crystal  space group  case  method  remark  optical absorption edge taken at α = 1 μm⁻¹ [eV]
TeO2  P212121  -  r²SCAN with independent particles and HSE06's gap, where absorption reaches 1 per μm  by direct transitions alone, 0.10 eV above the indirect gap  4.17
InRbBr2  Pnma  -  r²SCAN with independent particles and HSE06's gap, where absorption reaches 1 per μm  -  1.58
LuAP (LuAP)  -  -  r²SCAN with independent particles and HSE06's gap, where absorption reaches 1 per μm  -  7.78
Ga8Ge2As8H9Cl8F  P3m1  -  r²SCAN with independent particles and HSE06's gap, where absorption reaches 1 per μm  0.44 eV above the gap  1.68
Ba2In2O5  Ima2  gap: own, wavelength: 589, thickness: 500  r²SCAN with independent particles and r²SCANh's gap, where absorption reaches 1 per μm  0.82 eV above the gap  2.95
YCrO3  Pnma  -  r²SCAN with independent particles and HSE06's gap, where absorption reaches 1 per μm  by direct transitions alone, 0.23 eV above the indirect gap  4.66